Computed values

We ran HSE06 hybrid DFT on MnGe2O6 (P42/mnm) and found that its calculated least direct gap is 3.27 eV, its calculated band gap with spin-orbit coupling is 3.05 eV, its density is 5.92 g/cm³ and its energy above competing phases is 2 meV/atom.